## tetragonal Co3GaAl2 (space group P4/mmm)
HSE results
density of states within about 0.2 eV of the Fermi level: 0.232 states/eV per atom
shear modulus (Hill average): 136.7 GPa
Young's modulus (Hill average): 335.5 GPa
elastic constant C11: 361.7 GPa
elastic constant C12: 126.2 GPa
elastic constant C13: 127.2 GPa

## Ho–AlAs(110) interface
r²SCAN results
interface energy: -2.96 J/m²

## Pd3InBi2 (space group Cmcm)
r²SCAN results
calculated band gap with spin-orbit coupling: 0.00 eV

## BaSrCuO2Se (space group I4/mmm), +0.5% biaxial strain in the (001) plane
PET-MAD-S 1.6 (machine-learned potential) results
energy relative to the unstrained cell: 0.611 meV/atom
mean in-plane stress, positive in tension: 1.026 GPa

## lithium niobite (LiNbO2), As incorporated on the O sublattice, 1 in 16
r²SCAN results
remark: doubtful
substitution energy: 7.24 eV

## hexagonal RbCaAt3 (space group P63/mmc)
r2SCAN+D3(BJ)-ATM results
remark: without LO-TO splitting
highest zone-center phonon: 233 cm-1

## orthorhombic La3OS3 (space group Pnma)
r²SCAN results
calculated band gap: 0.07 eV

## orthorhombic Na2Zn2Si2O7 (space group Ama2)
r²SCAN results
elastic constant (C11): 174 GPa
elastic constant (C12): 33.5 GPa
elastic constant (C13): 36.8 GPa
elastic constant (C22): 97.9 GPa
elastic constant (C23): 42.4 GPa
elastic constant (C33): 156 GPa

## rhombohedral ordered Rb0.5Na0.5I (space group R-3m)
r2SCAN+rVV10 results
mean Bader charge (Rb): 0.81 e
mean Bader charge (Na): 0.87 e
mean Bader charge (I): -0.84 e

## TbPd2Sn (space group Fm-3m)
r²SCAN results
mean Bader basin volume (Tb): 15.4 Å³
mean Bader basin volume (Pd): 20.3 Å³
mean Bader basin volume (Sn): 21.1 Å³

## monoclinic Li2Mn(AsO4)(CO3) (space group P21/m)
r2SCAN+U results
formation energy: -1.86 eV/atom

## rhombohedral Al2(CN2)3(01-12) slab (space group R-3c), outermost layer N, subsurface C, from the bulk band edges
HSE results
surface ionization energy: 7.62 eV

## monoclinic Cu8AgPd5In6Sn4 (space group Pm)
GGA-PBEsol results
formation energy: -0.04 eV/atom

## monoclinic H8Ni3P2O12 (space group P21/c)
r²SCAN results
volume: 8.2 Å³/atom

## RbMgRuBr6 (space group P312)
r2SCAN+rVV10 results
nearest neighbours (Ru–Br): 2.52 Å
nearest neighbours (Mg–Br): 2.65 Å
nearest neighbours (Rb–Br): 3.37 Å

## orthorhombic Au2PbBi (space group Amm2)
r²SCAN results
interband ε2 (0.5 eV): 63
interband ε2 (0.75 eV): 58
interband ε2 (1 eV): 47
interband ε2 (1.25 eV): 32
interband ε2 (1.5 eV): 30
interband ε2 (2 eV): 18

## Al–In2AsP(001) interface
r²SCAN results
interface energy: 0.472 J/m²

## pseudocubic Si3P4 (space group P-43m), N incorporated on the P sublattice, in the growth that favours it most
r2SCAN with HSE06 band edges results
formation energy with Fermi level in mid gap: 1.68 eV

## cubic Ba2InTiO6 (space group Fm-3m)
r²SCAN results
site moments (Ti): -0.04 μB
site moments (O): 0.17 μB

## Rb3TlAt4 (space group I4/mmm)
r2SCAN+rVV10 results
energy above hull: 12 meV/atom
density: 5.42 g/cm³
formation energy with spin-orbit coupling: -1.150 eV/atom

## rhombohedral chromium diboride (CrB2) (space group R-3m)
r²SCAN results
magnetic moment: 0.00 μB/atom

## orthorhombic RuNO2F6 (space group Cmmm), at 4.5 GPa
SevenNet-0+D3(BJ) (machine-learned potential) results
lowest optical phonon at the zone centre (negative if imaginary): -54.04 cm⁻¹

## a-Se0.62Ge0.31Sb0.07
r2SCAN+rVV10 results
remark: a learned potential made the glass
harmonic heat capacity (500 K): 0.306 J/(g K)
harmonic heat capacity (600 K): 0.307 J/(g K)

## Nd3BeCrS7 (space group P63), at 300 K
r²SCAN results
median free path (heat carriers): 54 nm
median speed (heat carriers): 2.4 km/s
median lifetime (heat carriers): 17 ps

## NiPt2Se6 (space group C2/m), at 600 K
r2SCAN+rVV10 results
frequency below which heat is carried (50%): 51 cm-1
frequency below which heat is carried (90%): 101 cm-1

## orthorhombic BaAuScSe2S (space group Cmcm)
r²SCAN results
field gradient Vzz (Ba): 3.46 ×10²¹ V/m²
field gradient's asymmetry (Ba): 0.60
quadrupole coupling size (Ba): 19.8 MHz
highest NQR line (Ba): 10.4 MHz
field gradient Vzz (Sc): 1.66 ×10²¹ V/m²
field gradient's asymmetry (Sc): 0.20

## cubic YbCd6 (space group I23)
revPBE results
formation energy: -0.18 eV/atom

## a-Al-O-N (42.9 at.% O and 14.3 at.% N, balance Al), Ga incorporated on the Al site
HSE results
remark: this method missed its lab check in oxides; a learned potential made the glass; only 3 of 6 sites gave a value; often inside a band
standard deviation over sites of the vertical level above valence band (charge -1 to -2): 0.41 eV

## CaCdP2O7 (space group P-1)
r2SCAN with spin–orbit coupling results
valence spin splitting: 0.00 meV
valence spin splitting coefficient α: 0.00 eV Å
conduction spin splitting: 0.00 meV
conduction spin splitting coefficient α: 0.00 eV Å

## tetragonal Cu2ZnGe5P8 (space group P-4)
r²SCAN results
density: 4.32 g/cm³
energy above competing phases: 11 meV/atom
cohesive energy: 3.65 eV/atom
states at Fermi level: 0.00 per eV per atom

## orthorhombic LiAcO2 (space group Cmcm)
r2SCAN shifted to the HSE06 gap results
refractive index at long wavelengths: 1.98
electronic permittivity: 3.90
refractive index at 589 nm: 2.01
birefringence at long wavelengths: 0.059
birefringence at 589 nm: 0.061
Abbe number: 43

## In5P2Sb3 (space group R3m)
GGA-PBEsol results
lowest optical phonon at the zone centre (negative if imaginary): 26.01 cm⁻¹
lattice thermal conductivity across the c axis at 300 K: 8.683 W/(m K)